DFT results

PBEsol predicts that AlGa₂PAs₂ [#119] has a second-order elastic constant C13 of 54.29 GPa, a second-order elastic constant C33 of 117.2 GPa, a second-order elastic constant C44 of 56.35 GPa, a Hill-averaged Poisson ratio of 0.252, a calculated Vickers hardness (empirical relation) of 6.731 GPa and a longitudinal wave speed cL in a polycrystal of 5.529 km/s.
PBEsol predicts that Cd₃Be₂Se₂Te₃ [#160] has a second-order elastic constant C13 of 34.78 GPa, a second-order elastic constant C33 of 104.6 GPa, a second-order elastic constant C44 of 15.46 GPa, a Hill-averaged Poisson ratio of 0.342, a longitudinal wave speed cL in a polycrystal of 3.627 km/s and a transverse acoustic velocity vT in polycrystalline form of 1.779 km/s.
r2SCAN predicts that FeBi₂ [#140] has a second-order elastic constant C13 of 49.79 GPa, a second-order elastic constant C33 of 113.6 GPa, a second-order elastic constant C44 of 16.77 GPa, a maximum local spin moment of 2.994 μB, a Hill-averaged Poisson ratio of 0.346 and a longitudinal wave speed cL in a polycrystal of 2.956 km/s.
PBEsol gives KNaAsH [#156] a second-order elastic constant C13 of 3.56 GPa, a second-order elastic constant C33 of 30.19 GPa, a second-order elastic constant C44 of 4.17 GPa, a Hill-averaged Poisson ratio of 0.284, a longitudinal wave speed cL in a polycrystal of 3.502 km/s and a transverse acoustic velocity vT in polycrystalline form of 1.923 km/s.